1. orthorhombic Ca$_2$Pt$_2$Be [Immm, No. 71]: r2SCAN volume of the conventional unit cell 195.4 Å³, number of atoms in the cell 10
2. monoclinic MgSiO$_3$ [C2/m, No. 12]: LDA volume of the conventional unit cell 194.4 Å³, number of atoms in the cell 20
3. cubic MgScRuCu [F$\bar{4}$3m, No. 216]: r2SCAN volume of the conventional unit cell 251.1 Å³, number of formula units Z 4
4. orthorhombic ordered In$_{0.5}$Al$_{0.5}$N [Pmm2, No. 25]: r2SCAN volume of the conventional unit cell 153.5 Å³, number of atoms in the cell 12, volume per atom 12.79 Å³